Simulation summary

compound, symmetry, functional, result
Hf4CoNiAs2, Pm, r2SCAN, size of the spin moment per cobalt atom with spin-orbit interaction included 0.85 μB
LiUBr5, C2/c, r²SCAN+U, size of the spin moment per uranium atom with spin-orbit interaction included 1.84 μB; net spin moment μS from a spin-orbit calculation 1.90 μB per formula unit
Li2AgSnF8, Cmmm, r2SCAN, size of the spin moment per silver atom with spin-orbit interaction included 0.54 μB
CePtSb, F-43m, r²SCAN+rVV10, size of the spin moment per cerium atom with spin-orbit interaction included 0.89 μB; net spin moment μS from a spin-orbit calculation 0.99 μB per formula unit